| Compound | Space group | Case | Functional | Remark | Result |
|---|---|---|---|---|---|
| monoclinic Ti6GaAl5 | P2/m | - | r2SCAN | - | distance between nearest aluminum atoms 2.79 Å; distance between nearest titanium atoms 2.79 Å; NN Ga–Al separation 2.80 Å |
| tetragonal B2CS | I-42d | - | HSE06 | - | calculated E_gap 2.2 eV |
| Sc4In2O9 | P-3c1 | holes | HSE06 + SOC | - | thermopower at 300 K for a doping level of 1e+18 cm⁻³ 726 uV/K; thermopower at 300 K for a doping level of 1e+19 cm⁻³ 528 uV/K; thermopower at 300 K for a doping level of 1e+20 cm⁻³ 332 uV/K; thermopower at 300 K for a doping level of 1e+21 cm⁻³ 155 uV/K |
| trigonal Tl2Zr(PO4)2 | P-3 | - | r2SCAN | - | E_f -2.5 eV per atom |
| WSi2/SiGe(110) interface | - | - | r2SCAN with HSE06 band edges | - | n-type SBH 0.71 eV; p-type SBH 0.32 eV |
| cubic AuIn5Se8 | F-43m | - | r2SCAN+rVV10 | without LO-TO splitting | highest phonon wavenumber at q = 0 (without LO–TO splitting) 233 cm⁻¹ |
| rhombohedral ScTi4Te8 | R-3m | - | r2SCAN+rVV10 | - | NN Ti–Te separation 2.77 Å; NN Sc–Te separation 2.85 Å |
| rhombohedral CaSn4Te5 | R-3m | - | r2SCAN+rVV10 | - | compression modulus 46 GPa |